DFT results

[DFT (r2SCAN)] Sc3GaO in P6_3/mmc, no. 194: total magnetic moment per atom = 0.26 Bohr magnetons per atom
[r²SCAN with HSE06 band edges] wittichenite BiCu3S3, Cu self-interstitial: ZPL (h⁺ capture at q = 0) = 1.23 eV, d_FC (hole capture, initial charge state 0) = 0.29 eV, avg. phonon energy (h⁺ capture at q = 0) = 10 meV, HR factor S, lower limit (h⁺ capture, charge state 0) = 28.2, classical NMP hole-capture barrier (initial charge state 0) = 0.74 eV, free-to-bound emission peak (radiative hole capture, initial q = 0) = 0.93 eV